Formula, Space group, Theory, Result
Ca3Y3MnS8, "R-3m, #166", r²SCAN, E_hull 53 meV/atom; energy of cohesion 5.24 eV atom⁻¹; DOS at E_F 0.20 per eV per atom; bare linear specific-heat coefficient γ_b 6.9 mJ/(mol K²); calculated density 3.36 g cm⁻³
LaAu2In, Pmmn, r²SCAN, E_hull 16 meV/atom; energy of cohesion 4.06 eV atom⁻¹; DOS at E_F 0.50 per eV per atom; bare linear specific-heat coefficient γ_b 4.72 mJ/(mol K²); calculated density 11.42 g cm⁻³; heat of formation with spin-orbit effects included -0.771 eV atom⁻¹